| Compound | Space group | Functional | Remark | Net moment per formula unit [μB] |
|---|---|---|---|---|
| hexagonal Ac2O2Se | P63/mmc, No. 194 | r2SCAN+rVV10 | - | 0.00 |
| Ca2CoFeO5 | Pmc21 | r2SCAN | - | 0.00 |
| rhombohedral Ac2Ni2I | R-3m, No. 166 | PBE | - | 0.00 |
| monoclinic iron triiodide | C2/m, No. 12 | r2SCAN+rVV10 | other calculations of this phase find no net moment | 5.0 |